First-principles data

DFT-r2SCAN run on tetragonal lanthanum platinum borocarbide (LaPt2B2C) in I4/mmm, tetragonal finished: magnetic moment per formula unit = 0.00 μB
r2SCAN+rVV10 run on orthorhombic CuGaNa2P2 in Pmmn, orthorhombic finished: total magnetic moment per formula unit = 0.00 μB